1. hexagonal Sr3BiN (P63/mmc, #194): r2SCAN+rVV10 maximum phonon frequency 532 cm^-1, average phonon wavenumber 159 cm^-1, Debye temperature from the mean lattice vibrational frequency 304 K, width of the largest phonon bandgap 89 cm^-1, zero-point vibrational energy (ZPVE) 29.5 meV/atom, cv at 298 K 0.239 J/(g K)
2. an amorphous solid of 20.0% Na2O, 80.0% SiO2 by moles: r2SCAN+rVV10 (remark: a learned potential made the glass) clamped-ion relative permittivity 2.18, εs 5.34
3. chalcopyrite silver aluminum diselenide, Mn_Al: HSE E(+1/0) - E_VBM 0.04 eV, E_CBM - E(+1/0) 2.26 eV, E(0/-1) - E_VBM 0.50 eV, E_CBM - E(0/-1) 1.80 eV
4. orthorhombic SrPt5Al2 (Immm, #71): r²SCAN (remark: metallic, and in good metals electrons carry most of the heat) ratio of bulk modulus to shear modulus 2.43, longitudinal sound velocity 4.15 km s⁻¹, transverse sound velocity 2.14 km s⁻¹, Debye velocity 2.40 km s⁻¹, Debye temperature 274 K, minimum lattice thermal conductivity κ_min 0.69 W/m-K
5. Ti6NbIn (Pm-3): r²SCAN bulk modulus K 113 GPa
6. Cu2SbNS8 (C2): DD-r2SCANH calculated direct band gap 1.811 eV
7. delafossite AgScO2 (R-3m, #166), Sc_i: HSE (remark: further charges may be stable) E(+3/+2) - E_VBM 2.14 eV, E_CBM - E(+3/+2) 1.38 eV, E(+2/+1) - E_VBM 2.31 eV, E_CBM - E(+2/+1) 1.20 eV, E(+1/0) - E_VBM 2.80 eV, E_CBM - E(+1/0) 0.71 eV
8. In2NpCl6 (P42/mnm): r2SCAN+rVV10 electron eff. mass (ab plane) 23 m_0, electron effective mass along the c axis 23 m_0
9. LiCrGe2O6 pyroxene: DFT-LDA calculated band gap 1.59 eV
10. orthorhombic In2GeS4 (Pnma, #62), electrons: HSE06 + SOC S at carrier concentration 1e+18 cm⁻³ and T = 900 K -485 μV/K, S at carrier concentration 1e+19 cm⁻³ and T = 900 K -290 μV/K, S at carrier concentration 1e+20 cm⁻³ and T = 900 K -126 μV/K
11. cubic Mn2GaS4 (Fd-3m, #227): r²SCAN perceptual lightness L* 48, a* value -7, CIELAB b* -14, CIE 1976 a,b chroma 16
12. trigonal La2Au6Al (P-3m1, #164): r²SCAN enthalpy of formation -0.74 eV per atom